First-principles data

## monoclinic K₃Tb₂TmSe₆ [C2/m, monoclinic]
DFT-HSE06 results
remark: 4f levels left out
calculated band gap: 2.71 eV

## orthorhombic In₃GaAl₂Sb₆ [Pmm2, orthorhombic]
SOGGA11-X results
calculated band gap: 2.35 eV

## diindium pentatelluride(I)
GW (G₀W₀@r2SCAN) results
calculated band gap: 1.36 eV

## triclinic Co₂Cu₂Ni [P1, triclinic]
DFT-HSE06 results
calculated band gap: 0.00 eV

## orthorhombic ZrPd₆Ga [Amm2, orthorhombic], +0.5% (001) biaxial strain
DFT-HSE06 results
calculated band gap: 0.00 eV

## hexagonal barium cobalt orthosilicate (BaCoSiO₄) [P6₃, hexagonal]
HSEsol results
calculated band gap: 4.27 eV

## Co2Ga2Se5 [P-3m1], at 4.5 GPa
HSE06+SOC results
calculated band gap: 0.00 eV

## cubic NaIn₂O₄ [Fd-3m, cubic]
DFT-r2SCAN results
calculated band gap: 0.00 eV

## tetragonal BaMn₂Sn₂ [I4/mmm, tetragonal]
optB86b-vdW results
calculated band gap: 0.00 eV

## tetragonal K₂Ti₂F₄BrCl₃ [I4mm, tetragonal]
DFT (LDA) results
calculated band gap: 0.00 eV

## tetragonal Ni₆SnSe₂ [I4mm, tetragonal]
DFT-r2SCAN results
calculated band gap: 0.00 eV

## tetragonal Bi₅CN₄ [I4/m, tetragonal]
r2SCAN-L results
remark: doubtful: it relaxed to a cell whose proportions differ from the given one's by over 8%
calculated band gap: 0.00 eV